Li2TeO4 [P4122] was studied in DFT-r2SCAN, where its rate of change of the band gap with pressure equals 42.1 meV/GPa, its calculated bandgap volume deformation potential α_V equals -3.16 eV, its calculated dE_g^dir/d ln V equals -3.08 eV and its inverse volume compressibility equals 75.0 GPa. Within DFT-r2SCAN, SrCa2V2O8 [R-3m, rhombohedral] is found to have a rate of change of the band gap with pressure of 5.4 meV/GPa, a calculated bandgap volume deformation potential α_V of -0.51 eV, a calculated dE_g^dir/d ln V of -1.02 eV and an inverse volume compressibility of 93.4 GPa.